r2SCAN+rVV10 predicts that C$_{12}$H$_{10}$Ho$_{2}$O$_{16}$ (P-1, No. 2) (remark: 4f levels left out) has an E$_{hull}$ of 83 meV/atom and a ρ of 3.16 g/cm³. DFT-HSE06 predicts that Bi$_{8}$In$_{3}$RuTa$_{3}$WO$_{28}$ (P1, No. 1) has a theoretical energy gap of 1.53 eV. r2SCAN+DMFT at 600 K with a fixed double counting predicts that Ti15MnC10 (R3m) (double counting: fixed, bands: r2scan, kelvin: 600) has a magnetic-ion PDOS normalized to the total DOS at the poorer DMFT gap edge (0 when the gap is absent or determined by a wide band) of 0.00 %. DFT-r2SCAN predicts that ScRhSi (Pnma, No. 62) has a C11 of 242 GPa, a C12 of 87.5 GPa, a C13 of 115 GPa, a C22 of 265 GPa, a C23 of 136 GPa and a C33 of 246 GPa. PET-OMAD-S (machine-learned potential) predicts that NaBaAgSnS$_{4}$ (I-4, No. 82) has an atomic volume of 25.1 Å³ per atom. DFT-r2SCAN predicts that Cs2BaO2 (P-1) has a theoretical E$_{g}$^dir of 1.586 eV. DFT-r2SCAN predicts that CN (Pnnm) has a maximum phonon frequency of 1414 1/cm, a highest long-wavelength LO phonon frequency ω$_{LO}$ of 1413 1/cm, a first moment of the normalized phonon density of states of 894 1/cm, a first-moment Debye temperature of 1715 K, a widest gap in the phonon density of states of 0 1/cm and a phonon zero-point energy E$_{ZP}$ of 166.2 meV/atom. r2SCAN+rVV10 predicts that SnSeS (C2/m) has a mean vibrational wavenumber of the Sn sublattice of 135 1/cm, a mean vibrational wavenumber of the Se sublattice of 145 1/cm and a mean vibrational wavenumber of the S sublattice of 239 1/cm.